LiHgB2C2 (P-3m1); PBE+D3(BJ); volume of the unit cell (Z = 1) 61.40 Å³
Ta3NbC4 (Cmmm, #65); PBE; cell volume V (16 atoms) 179.8 Å³
BaSrNi2Zn2Si4 (C222, #21); PET-OMat-S (machine-learned potential); cell volume 368.1 Å³; number of formula units Z 2
Cu2SnS3 (Cmc21); MACE-MPA-0 (machine-learned potential); unit cell volume (Z = 4) 488.8 Å³; volume per atom 20.37 Å³
La2Ir2Pd (C2/m, #12); PBEsol; unit-cell volume 212.0 Å³; number of atoms in the cell 10
CaPrO(BO3) (Pnma, #62); r2SCAN; volume of the conventional unit cell 396.5 Å³; number of atoms in the cell 28
CdCl2-type cadmium dibromide; MACE-MPA-0+D3(BJ) (machine-learned potential); unit cell volume (hexagonal axes, Z = 3) 256.9 Å³
rubidium cadmium tribromide (RbCdBr3) (Pm-3m, #221); PBEsol; unit cell volume 161.9 Å³; number of atoms in the cell 5
Cs3Rb2KF6 (C2/m, #12); r2SCAN; cell volume V (24 atoms) 577.0 Å³
K2SnSe2 (P21/c); r²SCAN+rVV10; unit cell volume (20 atoms) 676.2 Å³; volume per atom 33.81 Å³
Pb2SnNb3O9 (Cmmm, #65); PBEsol; unit-cell volume (30 atoms) 393.1 Å³
La2Li3AlPb4 (P-4m2); r2SCAN; cell volume (10 atoms) 245.3 Å³
InAsS3 (Cmc21); optB86b-vdW; cell volume V (Z = 4) 437.2 Å³
ZnSnSe3 (R-3, #148); HSE06 (remark: doubtful: it relaxed to a cell whose proportions differ from the given one's by over 8%); volume of the unit cell (hexagonal axes, 30 atoms) 803.0 Å³
TiGa7 (Fm-3m); OFR2; cell volume (Z = 4) 524.0 Å³
AlVTe2O8 (P2_1/c, #14); r²SCANh; volume of the unit cell (48 atoms) 626.4 Å³; volume per atom 13.05 Å³